HfZr2 (space group P6/mmm) by r2SCAN → unit cell volume 67.80 Å³, number of formula units Z 1
Cr2Ni6Pd (space group No. 12) by r2SCAN → unit cell volume (Z = 2) 206.5 Å³
HfTi2MoC2N2 (space group No. 5) by r2SCAN → unit cell volume (Z = 2) 168.2 Å³
Hf3TiS2Se6 (space group No. 5) by HSE06+D3 → unit cell volume 577.5 Å³, number of formula units Z 2, volume per atom 24.06 Å³
ordered Sr0.5Ca0.5Au2As2 (space group No. 12) by PBE → unit cell volume 451.7 Å³, number of atoms in the cell 20
RhNi3Se8 (space group No. 164) by rVV10 → unit cell volume (12 atoms) 233.3 Å³
PdAu (space group I41/amd) by r2SCAN → unit cell volume 129.4 Å³, number of atoms in the cell 8
MgCoGe (space group No. 129) by r²SCAN+rVV10 → unit cell volume (Z = 2) 90.18 Å³
SrLaBrF4 (space group R3m) by r²SCAN+D3 → unit cell volume (hexagonal axes) 370.9 Å³, number of atoms in the cell 21
K3NdP2S8 (space group No. 14) by r²SCAN+rVV10 → unit cell volume (Z = 4) 1441 Å³, volume per atom 25.73 Å³
Hf4MoIr3 (space group I4/mmm) by PBEsol → unit cell volume 273.1 Å³, number of atoms in the cell 16
TlZr4Te5 (space group P-6m2) by r2SCAN → unit cell volume 265.3 Å³, number of formula units Z 1
Sc3AsSe6 (space group No. 1) by r²SCAN+rVV10 → unit cell volume (Z = 2) 485.2 Å³
21H-SiC by Vashishta (force field) → unit cell volume 433.3 Å³, number of formula units Z 21
Ga5Al3N8 (space group No. 1) by PBEsol → unit cell volume 176.4 Å³, number of formula units Z 1
TiTaO4 (space group No. 36) by PBEsol → unit cell volume 293.7 Å³, number of formula units Z 4, volume per atom 12.24 Å³
double perovskite NiMnSc2O6 by r²SCAN+U → unit cell volume (Z = 2) 197.2 Å³
Cs2In2Br5 (space group Ima2) by r²SCAN+rVV10 → unit cell volume 1461 Å³, number of atoms in the cell 36, volume per atom 40.57 Å³
BSb (space group I4/mmm) by LDA → unit cell volume 60.74 Å³, number of atoms in the cell 4
Ni3Cu7 (space group C2/m) by PBEsol → unit cell volume (Z = 2) 219.9 Å³, volume per atom 11.00 Å³
CoGa2 (space group I4/mcm) by r²SCAN+rVV10 → unit cell volume (Z = 4) 166.4 Å³
InAl4SbAs4 (space group No. 160) by LDA → unit cell volume (hexagonal axes) 735.5 Å³, number of formula units Z 3, volume per atom 24.52 Å³
YSc5Al4 (space group No. 123) by PBEsol → unit cell volume (10 atoms) 204.9 Å³
Ba2In2Se5 (space group No. 61) by vdW-DF-cx → unit cell volume 2166 Å³, number of formula units Z 8, volume per atom 30.08 Å³